Bi4SiTe7 [P-3m1] / DFT-HSE06 / theoretical minimum direct band gap: 0.93 eV / theoretical band gap in the presence of spin-orbit coupling: 0.00 eV
MgGeAs2 [I-42d] / DFT-HSE06 / theoretical minimum direct band gap: 1.51 eV
BeB2C2 [Pmmn] / DFT-HSE06 / theoretical minimum direct band gap: 1.67 eV
Rb2GaBS4 [Fddd] / DFT-HSE06 / theoretical minimum direct band gap: 4.08 eV / theoretical band gap in the presence of spin-orbit coupling: 3.94 eV
CaMg2Bi2 [P-3m1], on the r2SCAN+rVV10 structure / QSGW / theoretical minimum direct band gap: 1.58 eV
SrMnZr2N4 [Cmcm] / DFT-HSE06 / theoretical minimum direct band gap: 0.58 eV
YGeAsO6 [P312] / DFT-HSE06 / theoretical minimum direct band gap: 6.38 eV / density: 5.48 g/cm^3 / energy above the lowest-energy combination of other phases: 38 meV per atom
rock-salt CsH / HSE06+D3 / theoretical minimum direct band gap: 3.17 eV [observed: band gap = 4.4 eV (at zero pressure)]